Crystal	Space group	Theory	Result
Na3AcBi2S6	C2/m	r2SCAN shifted to the HSE06 gap + spin-orbit coupling	calculated onset above band gap 0.13 eV; onset of direct absorption at 10 per μm 2.61 eV; direct absorption at 589 nm 0.00 per μm; efficiency of an ideal solar cell 0.5 μm thick by direct absorption 12.6 %
TlCuRuCl6	P2_1	r2SCAN+rVV10 shifted to the HSE06 gap	calculated onset above band gap 0.07 eV; onset of direct absorption at 10 per μm 1.53 eV; efficiency of an ideal solar cell 0.5 μm thick by direct absorption 25.2 %
LuInI6	C2	r2SCAN shifted to the HSE06 gap + spin-orbit coupling	calculated onset above band gap 0.14 eV; onset of direct absorption at 10 per μm 2.81 eV; direct absorption at 589 nm 0.00 per μm; efficiency of an ideal solar cell 0.5 μm thick by direct absorption 15.3 %
IrTeI	P2_1/m	r2SCAN+rVV10 shifted to the HSE06 gap	calculated onset above band gap 0.21 eV; onset of direct absorption at 10 per μm 1.76 eV; direct absorption at 589 nm 24 per μm; efficiency of an ideal solar cell 0.5 μm thick by direct absorption 26.0 %
As2Se2S	R3m	r2SCAN+rVV10 shifted to the HSE06 gap	calculated onset above band gap 0.07 eV; onset of direct absorption at 10 per μm 1.40 eV; direct absorption at 589 nm 53 per μm; efficiency of an ideal solar cell 0.5 μm thick by direct absorption 30.4 %
KBiCuCl6	C2	r2SCAN+rVV10 shifted to the HSE06 gap	calculated onset above band gap 0.18 eV; onset of direct absorption at 10 per μm 4.61 eV; direct absorption at 589 nm 0.00 per μm; efficiency of an ideal solar cell 0.5 μm thick by direct absorption 5.9 %
RbBaPSe4	P2_1/m	r2SCAN+rVV10 shifted to the HSE06 gap	calculated onset above band gap 0.24 eV; onset of direct absorption at 10 per μm 3.52 eV; direct absorption at 589 nm 0.00 per μm; efficiency of an ideal solar cell 0.5 μm thick by direct absorption 9.8 %
Ba2PdH4	Pnma	r2SCAN shifted to the HSE06 gap	calculated onset above band gap 0.12 eV; onset of direct absorption at 10 per μm 2.57 eV; direct absorption at 589 nm 0.00 per μm; efficiency of an ideal solar cell 0.5 μm thick by direct absorption 12.4 %
KGdSiTe4	P2_1	r2SCAN+rVV10 shifted to the HSE06 gap	calculated onset above band gap 0.19 eV; onset of direct absorption at 10 per μm 2.55 eV; direct absorption at 589 nm 1.7 per μm; efficiency of an ideal solar cell 0.5 μm thick by direct absorption 20.9 %
K2MgZrSe4	P2/m	r2SCAN+rVV10 shifted to the HSE06 gap	calculated onset above band gap 0.05 eV; onset of direct absorption at 10 per μm 2.78 eV; direct absorption at 589 nm 1.7 per μm; efficiency of an ideal solar cell 0.5 μm thick by direct absorption 26.1 %
CsAgCl4	C2/c	r2SCAN+rVV10 shifted to the HSE06 gap	calculated onset above band gap 0.10 eV; onset of direct absorption at 10 per μm 2.40 eV; direct absorption at 589 nm 0.00 per μm; efficiency of an ideal solar cell 0.5 μm thick by direct absorption 17.1 %
CaMgSi	P2_1/m	r2SCAN shifted to the HSE06 gap	calculated onset above band gap 0.59 eV; onset of direct absorption at 10 per μm 1.63 eV; direct absorption at 589 nm 54 per μm; efficiency of an ideal solar cell 0.5 μm thick by direct absorption 8.8 %
Ba2BeSb2	Ibam	r2SCAN+rVV10 shifted to the HSE06 gap	calculated onset above band gap 0.17 eV; onset of direct absorption at 10 per μm 1.83 eV; direct absorption at 589 nm 17 per μm; efficiency of an ideal solar cell 0.5 μm thick by direct absorption 24.8 %
Rb3LaU2Se6	C2/m	r2SCAN+rVV10 shifted to the HSE06 gap	calculated onset above band gap 0.00 eV; onset of direct absorption at 10 per μm 1.27 eV; direct absorption at 589 nm 7.5 per μm; efficiency of an ideal solar cell 0.5 μm thick by direct absorption 31.5 %
Sr2ScWO6	P2_1/c	r2SCAN+U shifted to the HSE06 gap	calculated onset above band gap 0.42 eV; onset of direct absorption at 10 per μm 1.64 eV; efficiency of an ideal solar cell 0.5 μm thick by direct absorption 18.9 %
In3AsO7	C222_1	r2SCAN shifted to the HSE06 gap	calculated onset above band gap 1.11 eV; onset of direct absorption at 10 per μm 4.31 eV; direct absorption at 589 nm 0.00 per μm; efficiency of an ideal solar cell 0.5 μm thick by direct absorption 1.9 %